With DFT-r2SCAN, we obtain for HfKS₂F (P2₁/m) an energy above the ground-state hull of 0.0 meV atom⁻¹, an E_coh per atom of 5.20 eV/atom, a mass density of 4.35 g/cm3 and a formation energy per atom including spin-orbit coupling of -2.400 eV/atom.
Calculations on PtNiCa₂O₆ (C2/m) with DFT-r2SCAN yield an energy above the ground-state hull of 103 meV atom⁻¹, an E_coh per atom of 4.91 eV/atom, a mass density of 6.55 g/cm3 and a formation energy per atom including spin-orbit coupling of -1.770 eV/atom.
Calculations on GeTaF7 (P21/m) with r2SCAN+rVV10 yield an energy above the ground-state hull of 5 meV atom⁻¹, an E_coh per atom of 5.13 eV/atom, a mass density of 5.53 g/cm3 and a formation energy per atom including spin-orbit coupling of -3.058 eV/atom.
Calculations on InFeRbF₆ (C2) with r2SCAN+U yield an energy above the ground-state hull of 36 meV atom⁻¹ and a mass density of 3.77 g/cm3.